r2SCAN meta-GGA gives the 119Sn Mössbauer spectrum of Sr2AgZn3Sn4 (P-4m2) a mean isomer shift δ with respect to CaSnO₃ or SnO₂ of 2.05 mm/s.
r2SCAN meta-GGA predicts that the 119Sn Mössbauer spectrum of Sr2Pt3AuSn4 (P-4m2) has a mean isomer shift δ with respect to CaSnO₃ or SnO₂ of 1.74 mm/s.
r2SCAN meta-GGA gives 119Sn Mössbauer spectroscopy of monoclinic Fe₇Sn₈ (P2/m) a mean isomer shift δ with respect to CaSnO₃ or SnO₂ of 1.95 mm/s.
r2SCAN meta-GGA gives the 119Sn Mössbauer spectrum of Pr3Mn4Sn4 (Immm) a mean isomer shift δ with respect to CaSnO₃ or SnO₂ of 1.72 mm/s.
r2SCAN meta-GGA gives 119Sn Mössbauer spectroscopy of monoclinic La₂PtSn₂ (C2/m) a mean isomer shift δ with respect to CaSnO₃ or SnO₂ of 1.87 mm/s.
r2SCAN meta-GGA gives 119Sn Mössbauer spectroscopy of orthorhombic La₄ZnSn₃ (Pmm2) a mean isomer shift δ with respect to CaSnO₃ or SnO₂ of 1.92 mm/s.
r2SCAN meta-GGA gives 119Sn Mössbauer spectroscopy of tetragonal Hf₄NbSn₃ (I4/mcm) a mean isomer shift δ with respect to CaSnO₃ or SnO₂ of 1.56 mm/s.
r2SCAN+rVV10 predicts that 119Sn Mössbauer spectroscopy of monoclinic PbSn₅Cl₁₂ (C2/m) has a mean isomer shift δ with respect to CaSnO₃ or SnO₂ of 4.41 mm/s.
r2SCAN meta-GGA gives 119Sn Mössbauer spectroscopy of tetragonal Ca₂Ir₄InSn₃ (P4̄m2) a mean isomer shift δ with respect to CaSnO₃ or SnO₂ of 1.52 mm/s.
r2SCAN meta-GGA gives 119Sn Mössbauer spectroscopy of tetragonal Sr₂MgGa₄Sn₃ (P4̄m2) a mean isomer shift δ with respect to CaSnO₃ or SnO₂ of 2.01 mm/s.
r2SCAN meta-GGA predicts that 119Sn Mössbauer spectroscopy of rhombohedral ScV₆Sn₄ (R3̄m) has a mean isomer shift δ with respect to CaSnO₃ or SnO₂ of 1.66 mm/s.